{"formula": "nickel beryllium hydride Ni2BeH", "sg": "No. 115", "xc": "DFT (r2SCAN)", "unit cell volume [Å³]": 61.92, "number of atoms in the cell": 8}
{"formula": "tantalum cobalt germanide Ta2Co3Ge", "sg": "No. 194", "xc": "DFT (r2SCAN)", "unit cell volume (Z = 2) [Å³]": 155.3, "volume per atom [Å³]": 12.94}
{"formula": "AuSnSb", "sg": "F-43m", "xc": "DFT (r2SCAN)", "unit cell volume (Z = 4) [Å³]": 313.0}
{"formula": "Zr4PtCu", "sg": "Cmmm", "xc": "MACE-MPA-0 (machine-learned potential)", "cell volume [Å³]": 237.0, "number of atoms in the cell": 12}
{"formula": "lithium tantalum niobium sulfide Li2TaNbS6", "sg": "No. 148", "xc": "SevenNet-0 (machine-learned potential)", "volume of the unit cell (hexagonal axes) [Å³]": 568.7, "number of formula units Z": 3}
{"formula": "Sr-Rh-Ag compound Sr4RhAg3", "sg": "No. 166", "xc": "DFT (PBEsol)", "unit cell volume (hexagonal axes) [Å³]": 638.3, "number of atoms in the cell": 24}
{"formula": "cesium potassium cadmium phosphide Cs2K2CdP2", "sg": "No. 166", "xc": "SCAN", "conventional cell volume (hexagonal axes, 21 atoms) [Å³]": 855.6}
{"formula": "magnesium nickel palladium antimonide Mg3Ni2Pd4Sb3", "sg": "No. 44", "xc": "DFT (r2SCAN)", "conventional cell volume (Z = 2) [Å³]": 389.9}
{"formula": "Mg-Zn-Cu compound Mg3Zn2Cu", "sg": "No. 65", "xc": "hybrid DFT (HSE06)", "unit-cell volume (Z = 2) [Å³]": 206.2}
{"formula": "low quartz (silica)", "xc": "DFT (PBE)", "cell volume (Z = 3) [Å³]": 120.5}
{"formula": "carbon ditelluride (CTe2)", "sg": "No. 60", "xc": "r2SCAN+D3(BJ)", "unit cell volume (12 atoms) [Å³]": 419.2}
{"formula": "aluminum gallium arsenide AlGaAs2", "sg": "No. 156", "xc": "DFT (PBEsol)", "unit cell volume [Å³]": 90.99, "number of formula units Z": 1}
{"formula": "BaPbF6", "sg": "R-3", "xc": "TPSS", "unit cell volume (hexagonal axes, Z = 3) [Å³]": 376.3}
{"formula": "AsSeU", "sg": "No. 129", "xc": "DFT (r2SCAN)", "conventional cell volume [Å³]": 139.0, "number of formula units Z": 2}
{"formula": "cadmium zinc telluride CdZnTe2", "sg": "No. 156", "xc": "SevenNet-l3i5 (machine-learned potential)", "conventional cell volume (4 atoms) [Å³]": 132.1}
{"formula": "antifluorite lithium selenide", "xc": "PBE0", "unit cell volume (12 atoms) [Å³]": 213.2}
{"formula": "Zr8Bi", "sg": "I4/mmm", "xc": "DFT (PBEsol)", "volume of the conventional unit cell [Å³]": 402.6, "number of formula units Z": 2}
{"formula": "lead mercury fluoride PbHgF4", "sg": "No. 140", "xc": "DFT (r2SCAN)", "unit cell volume (24 atoms) [Å³]": 380.6}
{"formula": "rubidium copper indium fluoride RbCuInF6", "sg": "No. 149", "xc": "DFT (PBEsol)", "unit cell volume (9 atoms) [Å³]": 158.1}
{"formula": "titanium vanadium silicide TiVSi4", "sg": "No. 12", "xc": "r2SCAN+rVV10", "unit cell volume (Z = 4) [Å³]": 321.9}
{"formula": "zirconium gallium boride Zr4GaB", "sg": "No. 124", "xc": "DFT (PBEsol)", "cell volume V [Å³]": 213.7, "number of atoms in the cell": 12}
{"formula": "Sc2LaNi", "sg": "P4mm", "xc": "DFT (LDA)", "unit cell volume [Å³]": 85.76, "number of atoms in the cell": 4, "volume per atom [Å³]": 21.44}
{"formula": "Ti-Sn compound Ti2Sn", "sg": "No. 194", "xc": "PET-MAD-S 1.6 (machine-learned potential)", "unit cell volume [Å³]": 108.9, "number of atoms in the cell": 6}
{"formula": "PrMn4C4", "sg": "P42/n", "xc": "DFT (PBE)", "cell volume V (18 atoms) [Å³]": 182.0}
{"formula": "Ti-In-Bi compound Ti6InBi", "sg": "No. 200", "xc": "DFT (r2SCAN)", "unit-cell volume [Å³]": 149.6, "number of atoms in the cell": 8}
{"formula": "LiLa3Ga10", "sg": "Pmmm", "xc": "r2SCAN+rVV10", "conventional cell volume (Z = 1) [Å³]": 289.4}
{"formula": "LaAgO", "sg": "P4/nmm", "xc": "HISS", "conventional cell volume (Z = 2) [Å³]": 130.8, "volume per atom [Å³]": 21.80}
{"formula": "Al3GaGe4Se4", "sg": "No. 6", "xc": "DFT (LDA)", "conventional cell volume [Å³]": 280.3, "number of formula units Z": 1}
{"formula": "GeO48Sr15Ti16", "sg": "No. 42", "xc": "DFT (r2SCAN)", "unit cell volume (Z = 4) [Å³]": 3837}
{"formula": "calcium zinc oxide Ca5ZnO6", "sg": "No. 5", "xc": "r2SCAN+rVV10", "cell volume (24 atoms) [Å³]": 312.7, "volume per atom [Å³]": 13.03}
{"formula": "lutetium ruthenium antimonide LuRu2Sb", "sg": "No. 225", "xc": "DFT (r2SCAN)", "unit-cell volume (Z = 4) [Å³]": 270.4}
{"formula": "cubic perovskite SrFeO3", "sg": "Pm-3m", "xc": "rVV10", "unit cell volume (5 atoms) [Å³]": 57.57}